Simulation summary

Q: What does r2SCAN with spin–orbit coupling give for InZnON (Pmc2₁, No. 26) (remark: The undoped crystal's own electrons and holes change the coefficient by 10 μV/K or more up to 10¹⁸ per cm³ at 300 K, up to 10¹⁹ at 600 K and up to 10²⁰ at 900 K, and the second set's often at heavier doping and lower temperature too. Those values, of which some even have their sign reversed, hang on the gap, and on giving electrons and holes the same relaxation time. r2SCAN usually makes a gap too narrow. HSE06 gives these bands a gap of 1.10 eV)?
A: The intrinsic S at room temperature is -219 uV/K, the intrinsic S at 600 K is -114 uV/K and the intrinsic S at 900 K is -88 uV/K.

Q: What does r2SCAN with spin–orbit coupling give for AlAuTe₂ (Ibam, No. 72)?
A: The undoped thermopower at 600 K with ∇T along a is -708 uV/K, the undoped thermopower at 900 K with ∇T along a is -494 uV/K, the Seebeck coefficient along b at zero doping and T = 600 K is -92 uV/K, the Seebeck coefficient along b at zero doping and T = 900 K is -89 uV/K, the undoped c-axis Seebeck coefficient at 600 K is 28 uV/K and the undoped c-axis Seebeck coefficient at 900 K is 11 uV/K.

Task: estimate the HSE06 with spin–orbit coupling result for ZnCa₂PN (P2₁/m, No. 11).
Answer: intrinsic S at 900 K 519 uV/K

Q: What does r2SCAN with spin–orbit coupling give for B2 IrSc (Pm3̄m, No. 221) (remark: The undoped crystal's own electrons and holes change the coefficient by 10 μV/K or more up to 10²⁰ per cm³ at 300 K, up to 10²¹ at 600 K and up to 10²¹ at 900 K, and the second set's often at heavier doping and lower temperature too. Those values, of which some even have their sign reversed, hang on the overlap, and on giving electrons and holes the same relaxation time. HSE06 gives these bands no gap)?
A: The intrinsic S at room temperature is 10 uV/K, the intrinsic S at 600 K is 0 uV/K and the intrinsic S at 900 K is -13 uV/K.

Task: estimate the r2SCAN with spin–orbit coupling result for AgNO₂ (Imm2, No. 44) (remark: The undoped crystal's own electrons and holes change the coefficient by 10 μV/K or more up to 10¹⁸ per cm³ at 900 K, and the second set's often at heavier doping and lower temperature too. Those values hang on the gap, and on giving electrons and holes the same relaxation time. r2SCAN usually makes a gap too narrow. HSE06 gives these bands a gap of 2.65 eV).
Answer: intrinsic S at 900 K 100 uV/K

Task: estimate the r2SCAN with spin–orbit coupling result for GaNaK₂As₂ (Ibam, No. 72).
Answer: undoped thermopower at 900 K with ∇T along a -406 uV/K, Seebeck coefficient along b at zero doping and T = 900 K -845 uV/K and undoped c-axis Seebeck coefficient at 900 K -727 uV/K

Q: What does r2SCAN with spin–orbit coupling give for orthorhombic SiAs₂ (Pbam, No. 55) (remark: The undoped crystal's own electrons and holes change the coefficient by 10 μV/K or more up to 10¹⁸ per cm³ at 900 K, and the second set's often at heavier doping and lower temperature too. Those values hang on the gap, and on giving electrons and holes the same relaxation time. r2SCAN usually makes a gap too narrow. HSE06 gives these bands a gap of 1.50 eV)?
A: The intrinsic S at 600 K is -285 uV/K and the intrinsic S at 900 K is -217 uV/K.

Q: What does r2SCAN with spin–orbit coupling give for AgSrTeF (P4/nmm, No. 129)?
A: The intrinsic S at 900 K is -446 uV/K.

Q: What does r2SCAN with spin–orbit coupling give for DySb (Fm3̄m, No. 225) (remark: The undoped crystal's own electrons and holes change the coefficient by 10 μV/K or more up to 10²¹ per cm³ at 300 K, up to 10²¹ at 600 K and up to 10²¹ at 900 K, and the second set's often at heavier doping and lower temperature too. Those values, of which some even have their sign reversed, hang on the overlap, and on giving electrons and holes the same relaxation time. r2SCAN can close a real gap. In the DFT code and without spin-orbit coupling, HSE06 gives these bands no gap)?
A: The intrinsic S at room temperature is -7 uV/K, the intrinsic S at 600 K is -13 uV/K and the intrinsic S at 900 K is -18 uV/K.

Q: What does HSE06 with spin–orbit coupling give for Sn₂HgMgAs₄ (I4̄, No. 82)?
A: The intrinsic S at room temperature is -560 uV/K, the intrinsic S at 600 K is -271 uV/K and the intrinsic S at 900 K is -175 uV/K.

Task: estimate the HSE06 with spin–orbit coupling result for LaTeF (P6₃/mmc, No. 194).
Answer: intrinsic S at 900 K -311 uV/K

Task: estimate the r2SCAN with spin–orbit coupling result for Mg4HgS5 (R3m).
Answer: intrinsic S at 900 K -517 uV/K

Q: What does HSE06 with spin–orbit coupling give for Bi₂Te₂Se (P2₁/m, No. 11)?
A: The intrinsic Seebeck coefficient along the least conductive principal axis at 900 K is 26 uV/K.

Q: What does HSE06 with spin–orbit coupling give for Ga₂Ba₃Sb₄ (C2/m, No. 12)?
A: The intrinsic Seebeck coefficient along the least conductive principal axis at 600 K is 3 uV/K and the intrinsic Seebeck coefficient along the least conductive principal axis at 900 K is 18 uV/K.

Task: estimate the r2SCAN with spin–orbit coupling result for BaSb2 (P21/m) (remark: The undoped crystal's own electrons and holes change the coefficient by 10 μV/K or more up to 10²⁰ per cm³ at 300 K, up to 10²⁰ at 600 K and up to 10²⁰ at 900 K, and the second set's often at heavier doping and lower temperature too. Those values, of which some even have their sign reversed, hang on the overlap, and on giving electrons and holes the same relaxation time. r2SCAN can close a real gap. HSE06 gives these bands no gap).
Answer: intrinsic Seebeck coefficient along the least conductive principal axis at room temperature -82 uV/K, intrinsic Seebeck coefficient along the least conductive principal axis at 600 K -85 uV/K and intrinsic Seebeck coefficient along the least conductive principal axis at 900 K -60 uV/K

Q: What does r2SCAN with spin–orbit coupling give for CrTa₂B₂ (P4/mbm, No. 127) (remark: The undoped crystal's own electrons and holes change the coefficient by 10 μV/K or more up to 10²¹ per cm³ at 300 K, up to 10²¹ at 600 K and up to 10²¹ at 900 K, and the second set's often at heavier doping and lower temperature too. Those values hang on the overlap, and on giving electrons and holes the same relaxation time. r2SCAN can close a real gap)?
A: The intrinsic S at room temperature is 5 uV/K, the intrinsic S at 600 K is 5 uV/K and the intrinsic S at 900 K is 2 uV/K.

Q: What does r2SCAN with spin–orbit coupling give for Cd₄HgS₅ (R3m, No. 160) (remark: The undoped crystal's own electrons and holes change the coefficient by 10 μV/K or more up to 10¹⁸ per cm³ at 900 K, and the second set's often at heavier doping and lower temperature too. Those values hang on the gap, and on giving electrons and holes the same relaxation time. r2SCAN usually makes a gap too narrow. HSE06 gives these bands a gap of 1.54 eV)?
A: The undoped thermopower at 600 K with ∇T along a is -561 uV/K, the undoped thermopower at 900 K with ∇T along a is -374 uV/K, the undoped c-axis Seebeck coefficient at 600 K is -805 uV/K and the undoped c-axis Seebeck coefficient at 900 K is -526 uV/K.

Task: estimate the r2SCAN with spin–orbit coupling result for AuSr₂N (Cmcm, No. 63) (remark: The undoped crystal's own electrons and holes change the coefficient by 10 μV/K or more up to 10²⁰ per cm³ at 300 K, up to 10²⁰ at 600 K and up to 10²¹ at 900 K, and the second set's often at heavier doping and lower temperature too. Those values, of which some even have their sign reversed, hang on the gap, and on giving electrons and holes the same relaxation time. r2SCAN can close a real gap).
Answer: intrinsic S at room temperature -39 uV/K, intrinsic S at 600 K -44 uV/K and intrinsic S at 900 K -49 uV/K

Task: estimate the r2SCAN with spin–orbit coupling result for Ga₃CuP₂Se₂ (P4̄m2, No. 115) (remark: The undoped crystal's own electrons and holes change the coefficient by 10 μV/K or more up to 10¹⁹ per cm³ at 900 K, and the second set's often at heavier doping and lower temperature too. Those values hang on the gap, and on giving electrons and holes the same relaxation time. r2SCAN usually makes a gap too narrow. HSE06 gives these bands a gap of 1.53 eV).
Answer: undoped thermopower at 600 K with ∇T along a -463 uV/K, undoped thermopower at 900 K with ∇T along a -331 uV/K, undoped c-axis Seebeck coefficient at 600 K -656 uV/K and undoped c-axis Seebeck coefficient at 900 K -486 uV/K

Task: estimate the r2SCAN with spin–orbit coupling result for La₄N₂S₃ (Pnnm, No. 58).
Answer: undoped thermopower at 900 K with ∇T along a -333 uV/K, Seebeck coefficient along b at zero doping and T = 900 K -862 uV/K and undoped c-axis Seebeck coefficient at 900 K 99 uV/K

Task: estimate the r2SCAN with spin–orbit coupling result for AlIn₂As₃ (I4̄m2, No. 119) (remark: The undoped crystal's own electrons and holes change the coefficient by 10 μV/K or more up to 10¹⁸ per cm³ at 900 K, and the second set's often at heavier doping and lower temperature too. Those values hang on the gap, and on giving electrons and holes the same relaxation time. r2SCAN usually makes a gap too narrow. HSE06 gives these bands a gap of 1.03 eV).
Answer: undoped thermopower at 600 K with ∇T along a -483 uV/K, undoped thermopower at 900 K with ∇T along a -318 uV/K, undoped c-axis Seebeck coefficient at 600 K -484 uV/K and undoped c-axis Seebeck coefficient at 900 K -308 uV/K

Task: estimate the r2SCAN with spin–orbit coupling result for HgGeSe (P3m1, No. 156) (remark: The undoped crystal's own electrons and holes change the coefficient by 10 μV/K or more up to 10¹⁹ per cm³ at 300 K, up to 10²⁰ at 600 K and up to 10²⁰ at 900 K, and the second set's often at heavier doping and lower temperature too. Those values, of which some even have their sign reversed, hang on the gap, and on giving electrons and holes the same relaxation time. r2SCAN usually makes a gap too narrow. HSE06 gives these bands a gap of 0.20 eV).
Answer: undoped thermopower at room temperature with ∇T along a -303 uV/K, undoped thermopower at 600 K with ∇T along a -234 uV/K, undoped thermopower at 900 K with ∇T along a -209 uV/K, undoped c-axis Seebeck coefficient at room temperature 179 uV/K, undoped c-axis Seebeck coefficient at 600 K 128 uV/K and undoped c-axis Seebeck coefficient at 900 K 101 uV/K

Task: estimate the r2SCAN with spin–orbit coupling result for Rh₅Sc₂GeB₂ (P4/mbm, No. 127) (remark: The undoped crystal's own electrons and holes change the coefficient by 10 μV/K or more up to 10²¹ per cm³ at 300 K, up to 10²¹ at 600 K and up to 10²¹ at 900 K, and the second set's often at heavier doping and lower temperature too. Those values, of which some even have their sign reversed, hang on the overlap, and on giving electrons and holes the same relaxation time. r2SCAN can close a real gap. HSE06 gives these bands no gap).
Answer: undoped thermopower at room temperature with ∇T along a -11 uV/K, undoped thermopower at 600 K with ∇T along a -25 uV/K, undoped thermopower at 900 K with ∇T along a -38 uV/K, undoped c-axis Seebeck coefficient at room temperature -13 uV/K, undoped c-axis Seebeck coefficient at 600 K -24 uV/K and undoped c-axis Seebeck coefficient at 900 K -33 uV/K

Task: estimate the r2SCAN with spin–orbit coupling result for B2 FeTi (remark: The undoped crystal's own electrons and holes change the coefficient by 10 μV/K or more up to 10²¹ per cm³ at 300 K, up to 10²¹ at 600 K and up to 10²¹ at 900 K, and the second set's often at heavier doping and lower temperature too. Those values hang on the overlap, and on giving electrons and holes the same relaxation time. HSE06 gives these bands no gap).
Answer: intrinsic S at room temperature 4 uV/K, intrinsic S at 600 K 8 uV/K and intrinsic S at 900 K 12 uV/K